Formula & Space group & Functional & Result \\
\hline
C20H32Cl2CuN4O12 & P-1, #2 & r2SCAN+rVV10 & effective density of valence states at 300 K 5.2e+20 per cm³; distance to the next valence band of its spin 0.08 eV; distance to the valence top of the other spin 0.12 eV \\
RbCrBr3 & P-1, #2 & r2SCAN+U+rVV10 & effective density of valence states at 300 K 4.1e+20 per cm³; distance to the next valence band of its spin 1.01 eV; distance to the valence top of the other spin 0.02 eV \\
KLiOsBr6 & P-31c & r2SCAN+rVV10 & effective density of valence states at 300 K 4.7e+20 per cm³; distance to the next valence band of its spin 0.00 eV; distance to the valence top of the other spin 0.45 eV \\
CsCoCrF6 & C2/m, #12 & r2SCAN+U & effective density of valence states at 300 K 9.5e+20 per cm³; distance to the next valence band of its spin 0.00 eV; distance to the valence top of the other spin 0.46 eV \\
CoOs(NH3)6(SCN)6 & P-1 & r2SCAN+rVV10 & effective density of valence states at 300 K 7.4e+20 per cm³; distance to the next valence band of its spin 0.09 eV; distance to the valence top of the other spin 0.18 eV \\
Ag5CuF8 & I-4, #82 & r²SCAN & effective density of valence states at 300 K 1.1e+20 per cm³; distance to the next valence band of its spin 0.23 eV; distance to the valence top of the other spin 0.28 eV \\
CoF3 & C2/m, #12 & r2SCAN+U+rVV10 & effective density of valence states at 300 K 2.4e+21 per cm³; distance to the next valence band of its spin 0.00 eV \\
Ni6OF11 & Amm2 & r2SCAN+U & effective density of valence states at 300 K 1.3e+20 per cm³; distance to the next valence band of its spin 0.33 eV; distance to the valence top of the other spin 0.67 eV \\